{"compound": "1T-HfSe₂", "space_group": "P3̄m1, No. 164", "system": "interstitial zirconium (Zrᵢ)", "method": "a hydrogen-like model (on r²SCAN+rVV10's band mass)", "remark": "a hydrogen-like estimate", "HSE06 donor ionization energy [eV]": 0.01}
{"compound": "Sr₇W₄O₁₉", "space_group": "C2/m, No. 12", "system": "iridium atom occupying a strontium lattice site (Ir(Sr))", "method": "the study of a defect in HSE06 (in r²SCAN's lattice)", "HSE06 donor ionization energy [eV]": 1.71, "E_A − E_VBM of the defect (HSE06) [eV]": 2.89, "HSE06 depth of the defect's deepest level from the nearer band edge [eV]": 1.91}